{"formula": "rhombohedral ordered Hg₀.₂₅Cd₀.₇₅Cl₂", "sg": "R3̄m, no. 166", "case": "Li_Hg", "xc": "r2SCAN+rVV10 with HSE06 band edges", "remark": "further charges may be stable", "unpaired-spin count for q = 0": 1, "unpaired-spin count for q = -1": 0.00}
{"formula": "tetragonal La₂MgRh₃Ge₄", "sg": "P4̄m2, no. 115", "xc": "r²SCAN", "remark": "metallic, and in good metals electrons carry most of the heat", "Pugh's ductility index (B/G)": 2.87, "longitudinal wave velocity [km s⁻¹]": 4.68, "transverse sound velocity [km s⁻¹]": 2.28, "vm [km s⁻¹]": 2.56, "θ_Debye [K]": 284, "theoretical minimum κL [W/m·K]": 0.71}
{"formula": "tetragonal NaLiAg₂HfS₄", "sg": "P4̄2m, no. 111", "case": "(001)-plane biaxial strain: -1%", "xc": "r²SCAN", "frequency of the lowest Γ-point optical mode (negative values denote imaginary frequencies) [cm⁻¹]": 36.25, "average high-frequency dielectric constant": 4.136, "mean long-wavelength refractive index": 2.034, "ne − no": -0.173}
{"formula": "tetragonal Ba₂HfSe₄", "sg": "I4/mmm, no. 139", "case": "(001)-plane biaxial strain: +0.5%", "xc": "GGA-PBEsol", "frequency of the lowest Γ-point optical mode (negative values denote imaginary frequencies) [cm⁻¹]": -28.56}
{"formula": "half-Heusler YbPdSb", "xc": "optB88-vdW", "remark": "doubtful: it includes the strain energy of another functional's geometry", "ΔHf [eV/atom]": -0.92}
{"formula": "tetragonal La₁₅Mg₄In", "sg": "P4/mmm, no. 123", "xc": "r²SCAN", "L* (CIELAB colour)": 88, "a* value": -2, "CIELAB b*": 5, "CIELAB chroma C*": 5}
{"formula": "tetragonal Sn₅AsTe₄", "sg": "I4, no. 79", "xc": "r2SCAN+rVV10", "arsenic 4p band centre (filled states only, Fermi level at zero) [eV]": -2.88, "occupation n_5s per Te atom": 1.8, "tellurium 5s band centre (filled states only, Fermi level at zero) [eV]": -11.38, "occupation n_5p per Te atom": 4.3, "tellurium 5p band centre (filled states only, Fermi level at zero) [eV]": -2.95}
{"formula": "hexagonal WRu₇", "sg": "P6̄m2, no. 187", "xc": "r²SCAN", "B0 [GPa]": 336}
{"formula": "trigonal Ga₄V₂O₉", "sg": "P3̄c1, no. 165", "case": "for T = 600 K", "xc": "r2SCAN+U", "lattice thermal conductivity [W/m·K]": 3.4, "isotopically pure κph [W/m·K]": 3.4, "κph with boundary scattering for 100 nm grains [W/m·K]": 3.0, "lattice thermal diffusivity αL [mm²/s]": 0.86, "volumetric heat capacity at constant volume [MJ/(m³ K)]": 3.88, "heat-capacity-weighted anharmonic phonon linewidth as a percentage of frequency": 6.5}
{"formula": "monoclinic Sc₄Nb₂Al₃C₃", "sg": "C2/c, no. 15", "xc": "r²SCAN", "ρλ product along the least favorable axis [×10⁻¹⁶ Ω m²]": 64.0}
{"formula": "rhombohedral Zn₃GaRhO₆", "sg": "R3m, no. 160", "xc": "r²SCAN", "maximum longitudinal piezoelectric stress coefficient [C/m²]": 0.29, "maximum longitudinal piezoelectric strain coefficient [pC/N]": 1.7, "max. shear d coefficient [pC/N]": 3.2, "hydrostatic charge coefficient dh (absolute value) [pC/N]": 0.2, "longitudinal piezoelectric g constant maximised over direction [mV m/N]": 18.8, "highest thickness coupling coefficient k_t² [%]": 0.3}
{"formula": "cubic Ca₄MgPt", "sg": "F4̄3m, no. 216", "xc": "r²SCAN", "mean Bader atomic volume of calcium [Å3]": 19.6, "mean Bader atomic volume of magnesium [Å3]": 53.4, "mean Bader atomic volume of platinum [Å3]": 54.4}
{"formula": "Cs2MgTiMo4O16", "sg": "P-1", "case": "(-111) surface", "xc": "r²SCAN", "surface energy γ [J m-2]": 0.40}
{"formula": "triclinic C₂₂H₂₂MnN₈O₆S₂", "sg": "P1̄, no. 2", "xc": "r2SCAN+rVV10", "cell volume per atom [Å³ per atom]": 10.4}
{"formula": "triclinic Sr₄SnN₄", "sg": "P1̄, no. 2", "xc": "r2SCAN+rVV10", "density ρ [g/cc]": 5.07, "E_hull (compound itself excluded from the hull) [meV/atom]": 23, "crystal binding energy relative to isolated atoms [eV/atom]": 4.14}
{"formula": "tetragonal Sc₅AlTe₄", "sg": "I4/m, no. 87", "case": "pressure: 0.5 GPa", "xc": "GGA-PBEsol", "cell volume per atom [Å³ per atom]": 23.9}
{"formula": "KMoO2F", "sg": "P3121", "xc": "r2SCAN+rVV10", "magnetization M [μB/atom]": 0.00}
{"formula": "orthorhombic CuSiO₃", "sg": "Cmcm, no. 63", "xc": "r2SCAN+U", "ΔHf [eV/atom]": -2.17}
{"formula": "cubic Ti₂MoIr", "sg": "Fm3̄m, no. 225", "xc": "r²SCAN", "B0 [GPa]": 221}
{"formula": "monoclinic Sb₈Se₃", "sg": "C2/m, no. 12", "case": "S_Se (3-fold site), sublattice concentration 1/9", "xc": "LDA", "remark": "doubtful: it includes the strain energy of another functional's geometry", "ΔE_sub [eV]": -0.06}
{"formula": "orthorhombic Y₂Si₂O₇", "sg": "Pnma, no. 62", "xc": "r²SCAN", "remark": "without LO-TO splitting", "highest phonon wavenumber at q = 0 (without LO–TO splitting) [cm⁻¹]": 1052}
{"formula": "BaIn2P2", "sg": "P63/mmc", "xc": "r2SCAN+rVV10 shifted to the HSE06 gap", "computed onset energy in excess of the band gap Eg [eV]": 0.28, "optical absorption edge at 10 μm⁻¹ (direct transitions only) [eV]": 2.20, "α_dir(589 nm) [per μm]": 5.4, "η_max of an ideal 0.5 μm thick solar cell (direct transitions only) [%]": 20.7}
{"formula": "tetragonal Li₂SrGeS₄", "sg": "I4̄2m, no. 121", "case": "Ge_Li", "xc": "HSE06", "transition level (+/3+) above Ev [eV]": 0.51, "transition level (+/3+) below Ec [eV]": 2.74, "donor level (0/+) above Ev [eV]": 2.54, "donor level (0/+) below Ec [eV]": 0.71, "acceptor level (−/0) above Ev [eV]": 3.17, "acceptor level (−/0) below Ec [eV]": 0.08}
{"formula": "tetragonal V₅RuGe₂", "sg": "P4̄m2, no. 115", "case": "-0.8% axial strain in the [100] direction", "xc": "GGA-PBEsol", "cell volume per atom [Å³ per atom]": 12.9}